Simulation summary

When Cr(110) on Al2O3(01−12) (corundum structure) is calculated with r2SCAN+rVV10, the vertical distance across the interface is 1.92 Å. We ran r2SCAN+rVV10 on Ni(001) on La2SiO5(−101) (X1 oxyorthosilicate structure) and found that its vertical distance across the interface is 1.63 Å. When the Sr(001)/diamond-type C(110) interface is calculated with r2SCAN+rVV10, the vertical distance across the interface is 2.00 Å. When Cd(0001) on YOF(0001) (rhombohedral oxyfluoride structure) is calculated with r2SCAN+rVV10, the vertical distance across the interface is 2.98 Å. We ran r2SCAN+rVV10 on the Ta(110)/WO3(001) interface and found that its vertical distance across the interface is 0.98 Å.